compound & space group & system & functional & remark & result \\
\hline
platinum disulphide (PtS$_{2}$) & R-3m, no. 166 & $\mathrm{Li_{i}}$ center, in the growth that favours it most & r2SCAN+rVV10 with HSE06 band edges & further charges may be stable & formation energy with Fermi level at valence band top (charge +1) -0.80 eV \\
zinc-blende CdTe & F-43m & Er on Cd's site, in the growth that favours it most & r2SCAN+rVV10 with HSE06 band edges & further charges may be stable & formation energy with Fermi level at valence band top (charge +1) 0.01 eV; formation energy with Fermi level at valence band top (charge 0) 1.57 eV \\